Simulation summary

| Crystal | Method | Minimum distance across the interface d_min [Å] | Interface dipole potential [eV] |
|---|---|---|---|
| P-3m1 HfTe2(0001) on I4/mmm Ba2SnO4(001) | r²SCAN+rVV10 | 3.30 | 1.07 |
| film of Pm-3m TiIr3(100) on F-43m GaSb(100) | r²SCAN+rVV10 | 2.49 | 0.724 |
| P4/mbm Hf3Ge2(100) on P42/mnm SnO2(100) | r²SCAN+rVV10 | 1.92 | -2.52 |
| P63/mmc Mg(0001) on P-6m2 GaSe(0001) | r²SCAN+rVV10 | 3.13 | -0.0886 |